Simulation summary

compound  space group  method  volume of the conventional unit cell (16 atoms) [Å³]
Cd2P4SiSn  I-42m  HSE06  371.7